Simulation summary

## Pr2Ni5B4 (C2/m)
DFT (r2SCAN) results
E$_{hull}$: 0.0 meV atom⁻¹
electronic density of states at the Fermi level N(E$_{F}$): 0.47 per eV per atom
Sommerfeld constant without mass enhancement: 12.1 mJ/(mol K²)
volumetric mass density: 7.49 g/cm3

## Pd$_{4}$SnSb (Pnma)
DFT (r2SCAN) results
E$_{hull}$: 13 meV atom⁻¹
cohesive energy of the solid: 4.18 eV/atom
electronic density of states at the Fermi level N(E$_{F}$): 0.25 per eV per atom
Sommerfeld constant without mass enhancement: 3.54 mJ/(mol K²)
volumetric mass density: 10.74 g/cm3
formation energy with SOC: -0.467 eV/atom

## V3PtB4 (Pmmm)
DFT (r2SCAN) results
E$_{hull}$: 61 meV atom⁻¹
cohesive energy of the solid: 6.29 eV/atom
electronic density of states at the Fermi level N(E$_{F}$): 0.62 per eV per atom
Sommerfeld constant without mass enhancement: 11.76 mJ/(mol K²)
volumetric mass density: 8.63 g/cm3
formation energy with SOC: -0.737 eV/atom

## La$_{4}$ScAg$_{3}$ (Pmmm)
DFT (r2SCAN) results
E$_{hull}$: 56 meV atom⁻¹
cohesive energy of the solid: 3.69 eV/atom
electronic density of states at the Fermi level N(E$_{F}$): 0.95 per eV per atom
Sommerfeld constant without mass enhancement: 17.92 mJ/(mol K²)
volumetric mass density: 6.74 g/cm3

## Ca3Hf2TiAs6 (C2/m)
DFT (r2SCAN) results
E$_{hull}$: 7 meV atom⁻¹
cohesive energy of the solid: 4.70 eV/atom
electronic density of states at the Fermi level N(E$_{F}$): 0.15 per eV per atom
Sommerfeld constant without mass enhancement: 4.1 mJ/(mol K²)
volumetric mass density: 6.06 g/cm3
formation energy with SOC: -1.293 eV/atom

## Ca$_{2}$Ag$_{3}$GaGe$_{4}$ (P-4m2)
DFT (r2SCAN) results
E$_{hull}$: 82 meV atom⁻¹
cohesive energy of the solid: 3.39 eV/atom
electronic density of states at the Fermi level N(E$_{F}$): 0.25 per eV per atom
Sommerfeld constant without mass enhancement: 5.8 mJ/(mol K²)
volumetric mass density: 6.22 g/cm3

## BaMgIrIn2 (P4/mmm)
DFT (r2SCAN) results
E$_{hull}$: 93 meV atom⁻¹
cohesive energy of the solid: 3.59 eV/atom
electronic density of states at the Fermi level N(E$_{F}$): 0.45 per eV per atom
Sommerfeld constant without mass enhancement: 5.30 mJ/(mol K²)
volumetric mass density: 7.04 g/cm3
formation energy with SOC: -0.457 eV/atom

## Zr$_{5}$Zn$_{3}$ (I4/mcm)
DFT (r2SCAN) results
E$_{hull}$: 30 meV atom⁻¹
cohesive energy of the solid: 4.32 eV/atom
electronic density of states at the Fermi level N(E$_{F}$): 0.67 per eV per atom
Sommerfeld constant without mass enhancement: 12.64 mJ/(mol K²)
volumetric mass density: 6.82 g/cm3

## Ni2IrTe6 (P-31m)
r²SCAN+rVV10 results
E$_{hull}$: 2 meV atom⁻¹
cohesive energy of the solid: 3.88 eV/atom
electronic density of states at the Fermi level N(E$_{F}$): 0.37 per eV per atom
Sommerfeld constant without mass enhancement: 7.83 mJ/(mol K²)
volumetric mass density: 8.46 g/cm3
formation energy with SOC: -0.269 eV/atom

## Ti$_{3}$Ni$_{2}$Pd$_{2}$As$_{4}$ (Pm)
DFT (r2SCAN) results
E$_{hull}$: 0.0 meV atom⁻¹
cohesive energy of the solid: 4.67 eV/atom
electronic density of states at the Fermi level N(E$_{F}$): 0.19 per eV per atom
Sommerfeld constant without mass enhancement: 5.0 mJ/(mol K²)
volumetric mass density: 7.48 g/cm3

## Mg2In6Ga (C2/m)
DFT (r2SCAN) results
E$_{hull}$: 62 meV atom⁻¹
cohesive energy of the solid: 2.32 eV/atom
electronic density of states at the Fermi level N(E$_{F}$): 0.40 per eV per atom
Sommerfeld constant without mass enhancement: 8.55 mJ/(mol K²)
volumetric mass density: 6.12 g/cm3

## PdTi$_{2}$Se$_{4}$ (C2/m)
DFT (r2SCAN) results
E$_{hull}$: 28 meV atom⁻¹
cohesive energy of the solid: 4.47 eV/atom
electronic density of states at the Fermi level N(E$_{F}$): 0.29 per eV per atom
Sommerfeld constant without mass enhancement: 4.83 mJ/(mol K²)
volumetric mass density: 6.13 g/cm3

## Au$_{8}$Sb (I4/mmm)
DFT (r2SCAN) results
E$_{hull}$: 70 meV atom⁻¹
cohesive energy of the solid: 3.26 eV/atom
electronic density of states at the Fermi level N(E$_{F}$): 0.30 per eV per atom
Sommerfeld constant without mass enhancement: 6.30 mJ/(mol K²)
volumetric mass density: 17.07 g/cm3
formation energy with SOC: 0.067 eV/atom

## Sr$_{3}$Pd$_{6}$Al$_{2}$ (Im-3m)
DFT (r2SCAN) results
E$_{hull}$: 44 meV atom⁻¹
cohesive energy of the solid: 4.10 eV/atom
electronic density of states at the Fermi level N(E$_{F}$): 0.40 per eV per atom
Sommerfeld constant without mass enhancement: 10.2 mJ/(mol K²)
volumetric mass density: 6.87 g/cm3

## Ca$_{3}$Ag$_{2}$Sn (P4/mmm)
DFT (r2SCAN) results
E$_{hull}$: 90 meV atom⁻¹
cohesive energy of the solid: 2.97 eV/atom
electronic density of states at the Fermi level N(E$_{F}$): 0.51 per eV per atom
Sommerfeld constant without mass enhancement: 7.14 mJ/(mol K²)
volumetric mass density: 4.84 g/cm3
formation energy with SOC: -0.433 eV/atom

## YFeNi2 (P63/mmc)
DFT (r2SCAN) results
E$_{hull}$: 38 meV atom⁻¹
cohesive energy of the solid: 4.76 eV/atom
electronic density of states at the Fermi level N(E$_{F}$): 0.57 per eV per atom
Sommerfeld constant without mass enhancement: 5.40 mJ/(mol K²)
volumetric mass density: 6.71 g/cm3

## ZnSnSbAs (I212121)
r²SCAN+rVV10 results
E$_{hull}$: 27 meV atom⁻¹
cohesive energy of the solid: 2.89 eV/atom
electronic density of states at the Fermi level N(E$_{F}$): 0.002 per eV per atom
Sommerfeld constant without mass enhancement: 0.020 mJ/(mol K²)
volumetric mass density: 5.66 g/cm3
formation energy with SOC: -0.138 eV/atom

## Ba$_{3}$AgFe$_{2}$O$_{9}$ (P-3m1)
r²SCAN+U results
E$_{hull}$: 80 meV atom⁻¹
electronic density of states at the Fermi level N(E$_{F}$): 0.18 per eV per atom
Sommerfeld constant without mass enhancement: 6.3 mJ/(mol K²)
volumetric mass density: 6.63 g/cm3

## PdAuIn (I4mm)
DFT (r2SCAN) results
E$_{hull}$: 55 meV atom⁻¹
cohesive energy of the solid: 3.66 eV/atom
electronic density of states at the Fermi level N(E$_{F}$): 0.33 per eV per atom
Sommerfeld constant without mass enhancement: 2.34 mJ/(mol K²)
volumetric mass density: 13.12 g/cm3
formation energy with SOC: -0.357 eV/atom

## Sr$_{2}$PdIn$_{2}$ (C2/m)
DFT (r2SCAN) results
E$_{hull}$: 31 meV atom⁻¹
cohesive energy of the solid: 3.12 eV/atom
electronic density of states at the Fermi level N(E$_{F}$): 0.53 per eV per atom
Sommerfeld constant without mass enhancement: 6.20 mJ/(mol K²)
volumetric mass density: 5.70 g/cm3

## Rh$_{2}$PdIn$_{4}$ (I4/mmm)
DFT (r2SCAN) results
E$_{hull}$: 48 meV atom⁻¹
cohesive energy of the solid: 3.99 eV/atom
electronic density of states at the Fermi level N(E$_{F}$): 0.40 per eV per atom
Sommerfeld constant without mass enhancement: 6.51 mJ/(mol K²)
volumetric mass density: 9.76 g/cm3

## Cu$_{3}$ReCl$_{2}$F$_{6}$ (C2/m)
r²SCAN+rVV10 results
E$_{hull}$: 35 meV atom⁻¹
cohesive energy of the solid: 3.95 eV/atom
electronic density of states at the Fermi level N(E$_{F}$): 0.32 per eV per atom
Sommerfeld constant without mass enhancement: 9.1 mJ/(mol K²)
volumetric mass density: 5.27 g/cm3
formation energy with SOC: -1.586 eV/atom

## RuRh2Pt6 (C2/m)
DFT (r2SCAN) results
E$_{hull}$: 32 meV atom⁻¹
cohesive energy of the solid: 5.69 eV/atom
electronic density of states at the Fermi level N(E$_{F}$): 1.49 per eV per atom
Sommerfeld constant without mass enhancement: 31.59 mJ/(mol K²)
volumetric mass density: 18.4 g/cm3
formation energy with SOC: 0.003 eV/atom

## GdPaRu2 (P4/mmm)
DFT (r2SCAN) results
E$_{hull}$: 39 meV atom⁻¹
cohesive energy of the solid: 6.19 eV/atom
electronic density of states at the Fermi level N(E$_{F}$): 0.73 per eV per atom
Sommerfeld constant without mass enhancement: 6.92 mJ/(mol K²)
volumetric mass density: 12.03 g/cm3
formation energy with SOC: -0.476 eV/atom

## CaMo$_{6}$Te$_{8}$ (R-3)
r²SCAN+rVV10 results
E$_{hull}$: 27 meV atom⁻¹
cohesive energy of the solid: 4.35 eV/atom
electronic density of states at the Fermi level N(E$_{F}$): 0.46 per eV per atom
Sommerfeld constant without mass enhancement: 16.2 mJ/(mol K²)
volumetric mass density: 7.28 g/cm3
formation energy with SOC: -0.461 eV/atom

## Ni$_{3}$Cu (Pmm2)
DFT (r2SCAN) results
E$_{hull}$: 65 meV atom⁻¹
cohesive energy of the solid: 4.40 eV/atom
electronic density of states at the Fermi level N(E$_{F}$): 0.90 per eV per atom
Sommerfeld constant without mass enhancement: 8.48 mJ/(mol K²)
volumetric mass density: 9.26 g/cm3

## Ba$_{3}$Ag$_{4}$In$_{4}$ (Immm)
DFT (r2SCAN) results
E$_{hull}$: 67 meV atom⁻¹
cohesive energy of the solid: 2.85 eV/atom
electronic density of states at the Fermi level N(E$_{F}$): 0.71 per eV per atom
Sommerfeld constant without mass enhancement: 18.5 mJ/(mol K²)
volumetric mass density: 6.56 g/cm3

## Zr$_{6}$Ti$_{12}$O (R-3m)
DFT (r2SCAN) results
E$_{hull}$: 70 meV atom⁻¹
cohesive energy of the solid: 5.16 eV/atom
electronic density of states at the Fermi level N(E$_{F}$): 0.88 per eV per atom
Sommerfeld constant without mass enhancement: 39.3 mJ/(mol K²)
volumetric mass density: 5.37 g/cm3

## Y2CuAg (P4/mmm)
DFT (r2SCAN) results
E$_{hull}$: 12 meV atom⁻¹
cohesive energy of the solid: 4.02 eV/atom
electronic density of states at the Fermi level N(E$_{F}$): 0.55 per eV per atom
Sommerfeld constant without mass enhancement: 5.20 mJ/(mol K²)
volumetric mass density: 6.51 g/cm3

## Ta$_{5}$Cu (C2/m)
DFT (r2SCAN) results
E$_{hull}$: 79 meV atom⁻¹
cohesive energy of the solid: 7.21 eV/atom
electronic density of states at the Fermi level N(E$_{F}$): 0.79 per eV per atom
Sommerfeld constant without mass enhancement: 11.10 mJ/(mol K²)
volumetric mass density: 15.67 g/cm3
formation energy with SOC: 0.070 eV/atom

## TiTa$_{2}$Mo (Immm)
DFT (r2SCAN) results
E$_{hull}$: 52 meV atom⁻¹
cohesive energy of the solid: 6.62 eV/atom
electronic density of states at the Fermi level N(E$_{F}$): 1.01 per eV per atom
Sommerfeld constant without mass enhancement: 9.52 mJ/(mol K²)
volumetric mass density: 12.26 g/cm3
formation energy with SOC: -0.070 eV/atom

## Cu$_{2}$GeTe$_{3}$ (P1)
r²SCAN+rVV10 results
E$_{hull}$: 25 meV atom⁻¹
cohesive energy of the solid: 3.39 eV/atom
electronic density of states at the Fermi level N(E$_{F}$): 0.19 per eV per atom
Sommerfeld constant without mass enhancement: 2.64 mJ/(mol K²)
volumetric mass density: 6.11 g/cm3
formation energy with SOC: -0.083 eV/atom
experiment: Cu2GeTe3 (phase not stated): density 5.92 g/cm³, formation enthalpy -92 kJ/mol (298 K, EMF)